First-principles data

Calculations on a Sn atom occupying a Hf lattice site adjacent to a Sr atom occupying a Hf lattice site (Sn_Hf–Sr_Hf) in monoclinic hafnium oxide with r²SCAN (remark: some electrons of Sn_Hf–Sr_Hf(-4) may be the host's own) yield a complex binding energy (Sn_Hf′′ + Sr_Hf′′ ⇌ (Sn_Hf-Sr_Hf)′′′′, positive means attraction) of -0.58 eV.